crystal; symmetry; case; method; result
AlN; -; Hf-S pair (HfAl–SN); r2SCAN meta-GGA; "lowest energy found relative to the nearest pair (charge +2, 3.08 Å apart) -0.52 eV; lowest energy found relative to the nearest pair (charge +2, 3.64 Å apart) -0.42 eV; lowest energy found relative to the nearest pair (charge +2, 4.37 Å apart) -0.29 eV"
rutile GeO2; P42/mnm, #136; N-N pair (NO–NO); r2SCAN meta-GGA; "lowest energy found relative to the nearest pair (charge -2, 3.76 Å apart) 0.07 eV; lowest energy found relative to the nearest pair (charge -2, 3.82 Å apart) 0.15 eV; lowest energy found relative to the nearest pair (charge -2, 4.3 Å apart) -0.01 eV; lowest energy found relative to the nearest pair (charge -2, 4.41 Å apart) 0.02 eV"
monoclinic ZrO2; -; F-Nb pair (FO–NbZr); r2SCAN meta-GGA; "lowest energy found relative to the nearest pair (charge +2, 3.61 Å apart) -0.16 eV; lowest energy found relative to the nearest pair (charge +2, 3.75 Å apart) -0.15 eV; lowest energy found relative to the nearest pair (charge +2, 3.96 Å apart) -0.11 eV; lowest energy found relative to the nearest pair (charge +2, 4.31 Å apart) -0.18 eV; lowest energy found relative to the nearest pair (charge +2, 4.57 Å apart) -0.15 eV; lowest energy found relative to the nearest pair (charge +2, 4.81 Å apart) -0.16 eV"
β-Ga2O3; -; Cl-Sn pair (ClO–SnGa); r2SCAN meta-GGA; "lowest energy found relative to the nearest pair (charge +2, 3.53 Å apart) -0.54 eV; lowest energy found relative to the nearest pair (charge +2, 3.65 Å apart) -0.60 eV; lowest energy found relative to the nearest pair (charge +2, 4.4 Å apart) -0.45 eV"
Ge; -; Ga-P pair (GaGe–PGe); r2SCAN meta-GGA; "lowest energy found relative to the nearest pair (charge 0, 4.01 Å apart) 0.30 eV; lowest energy found relative to the nearest pair (charge 0, 4.71 Å apart) 0.37 eV; lowest energy found relative to the nearest pair (charge 0, 5.68 Å apart) 0.39 eV"
wurtzite GaN; P63mc; B on Ga's site next to Li on Ga's site; r2SCAN meta-GGA; lowest energy found relative to the nearest pair (charge -2, 4.5 Å apart) 0.14 eV
anatase TiO2; -; oxygen–titanium divacancy (VO–VTi); r2SCAN meta-GGA; "lowest energy found relative to the nearest pair (charge -2, 4.24 Å apart) 1.16 eV; lowest energy found relative to the nearest pair (charge -2, 4.27 Å apart) 1.23 eV"
rutile SnO2; -; N-Ta pair (NO–TaSn); r2SCAN meta-GGA; "lowest energy found relative to the nearest pair (charge 0, 3.61 Å apart) 0.46 eV; lowest energy found relative to the nearest pair (charge 0, 3.81 Å apart) 0.33 eV; lowest energy found relative to the nearest pair (charge 0, 4.26 Å apart) 0.46 eV; lowest energy found relative to the nearest pair (charge 0, 4.67 Å apart) 0.40 eV; lowest energy found relative to the nearest pair (charge 0, 4.83 Å apart) 0.47 eV"